Simulation summary

Crystal; Space group; Method; Result
Ti6BSi2; P-62m, #189; DFT (r2SCAN); volume of the conventional unit cell (Z = 1) 131.2 Å³
Li5AsO; C2/c, #15; r2SCAN+rVV10; "volume of the conventional unit cell 691.6 Å³; number of formula units Z 8"